Simulation summary

Task: estimate the DFT (r2SCAN) result for SnSc4N2S in P-6m2.
Answer: electronic DOS at the Fermi energy 0.34 per eV per atom

Q: What does r2SCAN+rVV10 give for InHg3AsSCl4 in P63mc?
A: The energy above the hull (EAH) is 6 meV atom⁻¹, the cohesive energy per atom is 2.43 eV per atom, the density ρ is 5.81 g/cm3 and the SOC-corrected formation energy is -0.804 eV per atom.